compound & symmetry & case & functional & result \\
\hline
Cu$_{2}$O$_{2}$Sr & I4$_{1}$/amd & - & Boltzmann equation in the hybrid HSE06 & off-diagonal share of the lattice thermal conductivity at room temperature in an HSE06 BTE calculation 15.48 %; anisotropy factor κ$_{lat}$(max)/κ$_{lat}$(min) at room temperature from the BTE with the HSE06 hybrid functional 1.10; smallest principal value of the lattice thermal conductivity tensor at room temperature (HSE06) 2.21 W/m·K; average phonon broadening relative to mode frequency at room temperature from the BTE with the HSE06 hybrid functional 7.75 %; average lattice thermal conductivity at room temperature from the Boltzmann transport equation (HSE06) 2.28 W/m·K \\
AlBa$_{4}$Si$_{3}$ & Pmm2 & - & DFT-r2SCAN & shear modulus μ 19.8 GPa; Young's modulus (Y) 49.1 GPa; Poisson ratio (ν) 0.24; calculated density 4.13 g/cm3; bulk modulus −V(∂P/∂V) 30.8 GPa; universal elastic anisotropy index 1.1 \\
C4H6S4 & P21/c & - & r2SCAN+rVV10 & E_above_hull 152 meV atom⁻¹; atomisation energy per atom 4.07 eV per atom; calculated density 1.73 g/cm3 \\
C13H19ClO4 & P21 & - & r2SCAN+rVV10 & CBM effective mass 4.50 mₑ \\
Hf$_{2}$Pt$_{4}$Sb$_{4}$Zr & I-42m & Ge$_\text{Sb}$ center, site 4e at 0 0 0.27, in the growth that favours it most & r2SCAN with HSE06 band edges & defect formation energy at the valence band maximum (q = 0) 1.13 eV; defect formation energy at the valence band maximum (q = -1) 1.15 eV \\
H$_{2}$N$_{3}$Ti$_{5}$ & R-3m & - & DFT-r2SCAN & electric field gradient V$_{zz}$ at H 0.18 ×10²¹ V/m²; asymmetry parameter η of the H EFG tensor 0.00; size of the H NMR quadrupolar coupling C$_{Q}$ 0.012 MHz; highest pure quadrupole resonance frequency of hydrogen 0.009 MHz \\
BaCaLi$_{2}$Sb$_{2}$ & P-3m1 & - & DFT-PBEsol & polycrystalline shear modulus in the Voigt-Reuss-Hill approximation 29.24 GPa; Young's modulus E in the Hill approximation 69.32 GPa; elastic stiffness constant C$_{11}$ 81.53 GPa; elastic stiffness constant C$_{12}$ 15.85 GPa; elastic stiffness constant C$_{13}$ 18.78 GPa \\
MoPt$_{4}$ & I4/m & +1% biaxial strain in the (001) plane & DFT-r2SCAN & min. optical phonon freq. at Γ (imag. as negative) 108.8 cm-1 \\
SiTaZr & I4/mmm & - & DFT-r2SCAN & magnetic moment per atom 0.00 μB per atom \\
Zr4RuZn3 & P4/mmm & - & DFT-r2SCAN & mean Bader basin volume V$_{Bader}$ of Zr 15.7 Å³; mean Bader basin volume V$_{Bader}$ of Ru 22.9 Å³; mean Bader basin volume V$_{Bader}$ of Zn 19.6 Å³ \\
Pt$_{4}$Sb$_{4}$TiZr$_{2}$ & I-42m & - & DFT-r2SCAN & most intense Raman peak 214 cm-1; area percentage of the strongest Raman peak 21; scattering efficiency of the strongest Raman line 1500 ×10⁻⁹ per cm per sr; sum of the scattering efficiencies of all Raman lines 7100 ×10⁻⁹ per cm per sr; average electronic permittivity ε$_{el}$ 16.65 \\
GaMg$_{6}$Si & Amm2 & - & DFT-r2SCAN & dip position in the reflection spectrum 630 nm; reflectivity at the bottom of the spectral dip 68 % \\
alpha-MnMoO4-type CrVO4 & C2/m & - & r2SCAN+U & E_above_hull 12 meV atom⁻¹; calculated density 3.93 g/cm3 \\
ordered Hf$_{0.25}$Ti$_{0.75}$Pd$_{3}$ & P4/mmm & - & DFT-r2SCAN & electric field gradient V$_{zz}$ at Hf -0.40 ×10²¹ V/m²; asymmetry parameter η of the Hf EFG tensor 0.00; size of the Hf NMR quadrupolar coupling C$_{Q}$ 32.6 MHz; highest pure quadrupole resonance frequency of hafnium 6.98 MHz \\
ordered Hg$_{0.5}$Zn$_{0.5}$S & P3m1 & - & r2SCAN shifted to the HSE06 gap & zero-frequency electronic refractive index 2.53; optical dielectric constant 6.40; real part of the complex refractive index at 589 nm 2.72; double refraction at long wavelengths 0.101; birefringence (λ = 589 nm) 0.319; threshold energy for direct absorption of 1 per micrometer 1.46 eV \\
Ga$_{3}$Os & P4$_{2}$/mnm & - & DFT-r2SCAN & rms thermal displacement of Os atoms parallel to c at 298 K 0.056 angstrom; Os RMS displacement ⊥ c at 298 K 0.052 angstrom; rms thermal displacement of Ga atoms parallel to c at 298 K 0.091 angstrom; Ga RMS displacement ⊥ c at 298 K 0.084 angstrom \\